First-principles data

compound & symmetry & theory & remark & result \\
\hline
Ba2HgO2Br2 & C2/m, monoclinic & PBEsol & - & unit-cell volume (Z = 2) 358.0 Å³; volume per atom 25.57 Å³ \\
Lu3Pd7Au2 & P4/mmm & r²SCAN+rVV10 & - & conventional cell volume (Z = 1) 200.2 Å³; volume per atom 16.68 Å³ \\
MoCu2Al & P4/mmm & PBEsol & - & cell volume V (Z = 1) 52.46 Å³ \\
iridium diselenide & P4_2/mnm, tetragonal & PBEsol & - & cell volume 122.3 Å³; number of formula units Z 2 \\
YCmSe3 & Cmcm, orthorhombic & r²SCAN+rVV10 & - & unit cell volume 524.4 Å³; number of atoms in the cell 20; volume per atom 26.22 Å³ \\
KAgCu(CN)3 & Cm, monoclinic & r2SCAN & - & conventional cell volume 368.1 Å³; number of atoms in the cell 18; volume per atom 20.45 Å³ \\
K3As7 & P-3 & r²SCAN+rVV10 & - & unit cell volume (Z = 2) 672.2 Å³ \\
laurite (ruthenium disulfide) & - & HSE06 & - & volume of the conventional unit cell (Z = 4) 175.4 Å³; volume per atom 14.62 Å³ \\
HgSnBiAs & I2_12_12_1, orthorhombic & AM05 & - & unit cell volume (16 atoms) 527.2 Å³ \\
MgLaZn2Ga & I-4m2, tetragonal & WC & - & conventional cell volume 202.6 Å³; number of atoms in the cell 10 \\
WCo2 & C2/m, monoclinic & PET-OMat-S (machine-learned potential) & - & volume of the conventional unit cell 146.5 Å³; number of atoms in the cell 12 \\
In4P3Bi & P-43m, cubic & GFN1-xTB (tight binding) & - & unit-cell volume 239.8 Å³; number of atoms in the cell 8; volume per atom 29.98 Å³ \\
Ag2GaO4 & I4_1/a, tetragonal & PBEsol & - & unit cell volume 316.4 Å³; number of formula units Z 4; volume per atom 11.30 Å³ \\
Nb12Bi3Sb & Fm-3, cubic & PBEsol & - & unit cell volume 1183 Å³; number of atoms in the cell 64 \\
GdCu5In & Pnma, orthorhombic & PBE+U & - & unit-cell volume 448.6 Å³; number of atoms in the cell 28 \\
Sr2RuCuZn6 & C2/m, monoclinic & PBEsol & - & unit cell volume 401.6 Å³; number of formula units Z 2 \\
Tl4CdHgSe4 & P2/m, monoclinic & PET-OMAD-S (machine-learned potential) & - & conventional cell volume 283.4 Å³; number of formula units Z 1 \\
CuRh2Se2S2 & F-43m & r2SCAN & - & volume of the unit cell 1018 Å³; number of atoms in the cell 56 \\
LiPt & Pm-3m & SevenNet-l3i5 (machine-learned potential) & - & cell volume V (2 atoms) 25.33 Å³ \\
CuAgZnSiSe4 & I-4, tetragonal & HISS+SOC & - & cell volume 362.1 Å³; number of formula units Z 2; volume per atom 22.63 Å³ \\
HfSnS4 & I-4, tetragonal & PET-OMAD-S (machine-learned potential) & - & volume of the unit cell (Z = 2) 335.9 Å³ \\
CaMg2Au2 & I4/mmm, tetragonal & SCAN & - & unit cell volume 216.3 Å³; number of formula units Z 2 \\
Y6Al2CN & P4/mmm, tetragonal & LDA & - & unit cell volume 214.4 Å³; number of formula units Z 1 \\
BiMo2O7 & P-1, triclinic & r²SCAN+rVV10 & - & cell volume V (20 atoms) 290.0 Å³ \\
Y3MnAl3Si2 & P-62m & MACE-MPA-0 (machine-learned potential) & not the ground state & volume of the conventional unit cell (9 atoms) 173.1 Å³ \\
MoCr11Si24 & F222, orthorhombic & r²SCANh & - & cell volume V 1670 Å³; number of atoms in the cell 144; volume per atom 11.60 Å³ \\
CaIn3Zn & I4mm, tetragonal & PBEsol & - & conventional cell volume (10 atoms) 242.1 Å³ \\
V3Mo2Ru & P4/mmm & PET-OMAD-S (machine-learned potential) & - & unit cell volume 82.14 Å³; number of atoms in the cell 6 \\
Ti5AlMo3Ni3 & Cmm2, orthorhombic & PBEsol & - & unit cell volume 338.6 Å³; number of atoms in the cell 24 \\
NaBaAs2 & Pnma & r²SCAN+rVV10 & - & volume of the unit cell 445.9 Å³; number of atoms in the cell 16; volume per atom 27.87 Å³ \\
NaO & R-3m & r2SCAN & - & unit cell volume (hexagonal axes, 6 atoms) 76.56 Å³ \\
Nb8In & I4/mmm, tetragonal & PBEsol & - & unit-cell volume (18 atoms) 323.0 Å³ \\